Simulation summary

Formula  Symmetry  Theory  Result
MnGaAlO4  Cmcm  r2SCAN+U  a-axis hole effective mass 0.82 m0; m*h,∥c 2.3 m0
Rh2Rb3H9  P63/mmc  r2SCAN  m*h,∥c 29 m0
MgAgKS2  P2/c  r2SCAN+rVV10  hole eff. mass (3° from c) 0.34 m0; mh* along b 1.0 m0; hole effective mass at 3° from the a* axis 5.1 m0
PuLa2Tl3Te6  C2/m  r2SCAN+rVV10  hole effective mass at 4° from the c* axis 0.36 m0; mh* along b 0.50 m0; mh* (4° from a) 0.52 m0